Computed values

MnP-type PdSi (Pnma) was studied in r2SCAN, where its C_abs/V of a small sphere in water (400–700 nm) equals 14 μm²/μm³ and its C_abs/V of a small sphere in water (700–1350 nm) equals 8.3 μm²/μm³.